ReIr (space group P4/mmm, no. 123); r²SCAN; unit cell volume: 28.70 Å³; number of formula units Z: 1
Cs2TcCl2F4 (space group C2/m, no. 12); r²SCAN+rVV10; volume of the conventional unit cell: 404.3 Å³; number of formula units Z: 2
RbNbCl6 (space group C2/m); HSE; cell volume V (Z = 2): 500.2 Å³
ordered Ba2Hg0.5Cd0.5Sn (space group R-3m, no. 166); SevenNet-0 (machine-learned potential); unit cell volume (hexagonal axes, 24 atoms): 921.8 Å³